DFT results

DFT-PBEsol run on NaCl-type SnSe finished: direction-averaged CLTE at room temperature = 20.26 10⁻⁶/K, Grüneisen constant γ at room temperature = 2.178, constant-pressure heat capacity at room temperature = 50.94 J/(mol K), S_298.15 = 93.76 J/(mol K); vs measured: SnSe (Pnma): standard entropy 89.5 J/(mol K) (298.15 K); SnSe (orthorhombic, Pnma): heat capacity 12.7 cal/(mol K) (300 K)
DFT-PBEsol run on Mo (Im-3m) finished: direction-averaged CLTE at room temperature = 5.136 10⁻⁶/K, Grüneisen constant γ at room temperature = 1.692, constant-pressure heat capacity at room temperature = 23.79 J/(mol K), S_298.15 = 28.85 J/(mol K); vs measured: linear thermal expansion coefficient 5.2 10⁻⁶/K (bcc), Grüneisen parameter 1.6 (bcc, 293 K), heat capacity 24.1 J/(mol K), standard entropy 6.83 cal/(mol K) (298 K, low-temperature calorimetry)